DFT results

Compound	Symmetry	Method	Remark	Result
AgCuRhTiO4	P21/c	r2SCAN+U	-	magnetic moment 0.00 μB per formula unit
tetragonal Fe3V	I4/mmm	DFT (LDA)	doubtful; another spin order may be lower	total magnetization 5.32 μB per formula unit
triclinic MgO6PdV2	P-1	r2SCAN+U	-	magnetic moment 0.00 μB per formula unit
tetragonal Sb5SnY8	I-4	r2SCAN+rVV10	-	total magnetic moment per formula unit 4.81 μB